Computed values

r²SCAN run on CaGa2As2 in P63/mmc, hexagonal finished: bandgap (r2SCAN, SOC not included) = 0.27 eV
r²SCAN run on C7H4N2O2S2 in P21/c, monoclinic finished: bandgap (r2SCAN, SOC not included) = 2.23 eV